DFT results

ZnNiO2 (space group R-3m, rhombohedral) was studied in r2SCAN+U, where its cell volume (hexagonal axes) equals 113.4 Å³, its number of atoms in the cell equals 12 and its volume per atom equals 9.450 Å³. Within optB88-vdW, tetragonal scheelite bismuth orthovanadate is found to have a cell volume (24 atoms) of 310.8 Å³. Within PET-MAD-S 1.6 (machine-learned potential), SrRuRhP2 (space group I-4m2, tetragonal) is found to have a cell volume (10 atoms) of 188.3 Å³ and a volume per atom of 18.83 Å³. NbCoAl5 (space group P4/mmm, tetragonal) was studied in r2SCAN, where its cell volume equals 106.0 Å³ and its number of atoms in the cell equals 7. Within PBE, Zr2Ag (space group I4/mmm, tetragonal) is found to have a cell volume (Z = 2) of 128.9 Å³. Within r2SCAN, Cs3K2AgBi2 (space group C2/m) is found to have a cell volume (Z = 2) of 702.2 Å³. PdNiSi2 (space group Pmn2_1, orthorhombic) was studied in MACE-MPA-0 (machine-learned potential), where its cell volume (8 atoms) equals 107.9 Å³ and its volume per atom equals 13.48 Å³. Li8MgGe (space group P-4m2, tetragonal) was studied in PBE, where its cell volume (20 atoms) equals 367.4 Å³. Within rVV10, Sn2TiSe6 (space group C2/m) is found to have a cell volume of 470.3 Å³ and a number of formula units Z of 2. Tl6WO12 (space group R-3) was studied in PET-OMat-S (machine-learned potential), where its cell volume (hexagonal axes, 57 atoms) equals 814.3 Å³ and its volume per atom equals 14.29 Å³. Within SevenNet-l3i5 (machine-learned potential), NiCr2SnO6 (space group R3, rhombohedral) is found to have a cell volume (hexagonal axes) of 326.2 Å³ and a number of formula units Z of 3. Ag2HgSiSSe3 (space group Cm, monoclinic) was studied in HSE06, where its cell volume (Z = 2) equals 401.7 Å³ and its volume per atom equals 25.10 Å³. Within r2SCAN, Lu2Zr3Pt3 (space group Cmcm, orthorhombic) is found to have a cell volume (32 atoms) of 659.2 Å³. YGaAl2N4 (space group P3m1, trigonal) was studied in PET-OMat-S (machine-learned potential), where its cell volume equals 101.6 Å³ and its number of formula units Z equals 1. 6H-lead diiodide was studied in vdW-DF3-opt2, where its cell volume (Z = 3) equals 376.9 Å³ and its volume per atom equals 41.88 Å³. Within PBEsol, Ge5SSe3Te (space group I4mm, tetragonal) is found to have a cell volume of 446.1 Å³ and a number of atoms in the cell of 20. La2MnTiS6 (space group Fm-3m, cubic) was studied in r2SCAN (remark: doubtful), where its cell volume equals 846.9 Å³ and its number of formula units Z equals 4. C3H9ISn (space group P21/m) was studied in r2SCAN+D3(BJ), where its cell volume (Z = 2) equals 366.2 Å³ and its volume per atom equals 13.08 Å³. Within PBEsol, YGaCO (space group P6_3mc, hexagonal) is found to have a cell volume (Z = 2) of 107.7 Å³. Na2LiAs (space group P63/mmc) was studied in r2SCAN+rVV10, where its cell volume equals 170.0 Å³ and its number of formula units Z equals 2. NaInS2 (space group P3m1, trigonal) was studied in PBEsol, where its cell volume (Z = 1) equals 91.82 Å³. Within r2SCAN, GeSiC2 (space group R3m, rhombohedral) is found to have a cell volume (hexagonal axes) of 139.2 Å³ and a number of formula units Z of 3. V6SnGe (space group Pm-3) was studied in r2SCAN, where its cell volume equals 113.3 Å³ and its number of atoms in the cell equals 8. ordered Mg0.5Cd0.5Se (space group P3m1, trigonal) was studied in PBEsol, where its cell volume (4 atoms) equals 108.9 Å³ and its volume per atom equals 27.23 Å³.